{"compound": "BaInPd₂Sb", "space_group": "No. 129", "method": "r2SCAN", "density ρ [g/cc]": 7.95}
{"compound": "ErTe₂Tl", "space_group": "No. 166", "method": "r2SCAN+rVV10", "elastic constant C11 [GPa]": 67.3, "elastic constant C12 [GPa]": 17.8, "elastic constant C13 [GPa]": 25.9, "elastic constant C33 [GPa]": 60.9, "elastic constant C44 [GPa]": 30.3, "elastic constant C14 [GPa]": 13.1}
{"compound": "rutile F₂Mg", "measured": "shear modulus 53.9 GPa, Young's modulus 138 GPa (298 K)", "method": "r2SCAN", "shear modulus [GPa]": 55, "Young's modulus E [GPa]": 141}
{"compound": "beta-BeLi₂O₄Si", "method": "r2SCAN", "magnetic moment per atom [μB/atom]": 0.00}
{"compound": "TlPuVO6", "space_group": "C2", "method": "r2SCAN+U", "electric field gradient V_zz at Tl [×10²¹ V/m²]": -8.02, "η of the EFG at Tl": 0.39, "electric field gradient V_zz at V [×10²¹ V/m²]": 5.08, "η of the EFG at V": 0.44, "modulus of the vanadium nuclear quadrupole coupling e²Qq/h [MHz]": 6.39, "highest V NQR frequency [MHz]": 1.34}
{"compound": "AlO₃Sc perovskite", "space_group": "No. 62", "system": "scandium monovacancy (V_Sc)", "method": "r2SCAN with HSE06 band edges", "number of unpaired electrons (q = -2)": 1, "number of unpaired electrons (q = -3)": 0.00}
{"compound": "Al₈MgY₃", "space_group": "No. 156", "method": "r2SCAN", "maximum ρλ over the transport axes [×10⁻¹⁶ Ω m²]": 20.9}
{"compound": "ordered In₀.₂₅Ga₀.₇₅N", "space_group": "No. 215", "method": "HSE06", "remark": "doubtful: it includes the strain energy of another functional's geometry", "mixing energy relative to GaN and InN in the F4̄3m structure [meV per atom]": 44.83}